First-principles data

Within r2SCAN, Ca2LaSbO6 (R-3) is found to have a ratio of bulk modulus to shear modulus of 2.04, a longitudinal wave speed c_L of 6.50 km/s, a shear-wave speed c_s of 3.54 km/s, a mean sound velocity v_m of 3.95 km/s, a Debye characteristic temperature of 482 K and an amorphous limit of the lattice thermal conductivity of 1.3 W/(m K). Within r2SCAN, AuTiHfN (No. 63) (remark: metallic, and in good metals electrons carry most of the heat) is found to have a ratio of bulk modulus to shear modulus of 2.25, a longitudinal wave speed c_L of 4.96 km/s, a shear-wave speed c_s of 2.62 km/s, a mean sound velocity v_m of 2.93 km/s, a Debye characteristic temperature of 359 K and an amorphous limit of the lattice thermal conductivity of 0.96 W/(m K).